* Fe4TaZn [F-43m]: DFT-HSE06 theoretical band gap 0.00 eV
* NiAs-type CuSn [P6_3/mmc]: DFT-r2SCAN density 8.14 g/cm³, cohesive energy 3.57 eV/atom, states at Fermi level 0.311 per eV per atom
* C4H2KN3O [P2_1/c]: r2SCAN+rVV10 energy above hull 193 meV/atom, cohesive energy 5.22 eV/atom, density 1.68 g/cm³
* AsO4Pd2 [P-1]: DFT-r2SCAN field gradient Vzz (As) -26.4 ×10²¹ V/m², field gradient's asymmetry (As) 0.36, quadrupole coupling size (As) 199 MHz, highest NQR line (As) 102 MHz
* Mn2Ga9 [P21/c]: DFT-r2SCAN nearest neighbours (Mn–Ga) 2.49 Å
* Ba2FeH6 [Fm-3m]: WC (remark: doubtful) mean electron effective mass 1.20 electron masses
* CaHfO5Si [C2/c], V_O, site multiplicity 4, Wyckoff letter e, coordinates 0 0.09 0.25: DD-RSH-CAM transition level above valence band (+2/+1) 5.37 eV, transition level below conduction band (+2/+1) 3.14 eV, transition level above valence band (+1/0) 6.43 eV, transition level below conduction band (+1/0) 2.08 eV, transition level above valence band (0/-1) 7.51 eV, transition level below conduction band (0/-1) 0.99 eV
* Al (100) [Fm-3m]/MgSiAs2 (110) [I-42d], lattice match 3: r2SCAN+rVV10 with HSE06 band edges (remark: this method failed a lab check: a barrier's change between two metals on one substrate) electron barrier 0.541 eV, hole barrier 1.22 eV
* AlCoV2 [I4/mmm]: DFT-PBEsol density of states within about 0.4 eV of the Fermi level 0.930 states/eV per atom, spin polarisation near the Fermi level 0.59 %, largest spin moment on one atom 0.349 μB
* CaMgO8W2 [I-4]: DFT-r2SCAN formation energy -2.69 eV per atom
* 2H delafossite silver aluminate, +1% uniaxial deformation along [0001]: PBEsol+D3(BJ) energy relative to the unstrained cell 1.617 meV/atom, uniaxial stress, positive in tension 4.829 GPa
* thallium aluminum molybdate [P-3m1]: DFT-r2SCAN bulk over shear modulus 1.61, longitudinal sound speed 4.24 km/s, transverse sound speed 2.47 km/s, mean sound speed 2.74 km/s, Debye temperature 321 K, minimum lattice thermal conductivity 0.79 W/(m K)
* HgS3SeZn3 [Amm2]: DFT-PBEsol transverse speed of sound in a polycrystal 2.194 km/s, elastic Debye temperature 263.8 K
* Cs2NbO4Rb [I-42m]: DFT-PBEsol (remark: without LO-TO splitting) highest zone-center phonon frequency 796 cm⁻¹
* YMoAlC [C2/c]: DFT-r2SCAN net magnetic moment 0.00 μB per atom
* PdSnY2 [P2_1/m]: DFT-r2SCAN reflectance (450 nm) 38 %, reflectance (550 nm) 51 %, reflectance (633 nm) 54 %, reflectance (650 nm) 55 %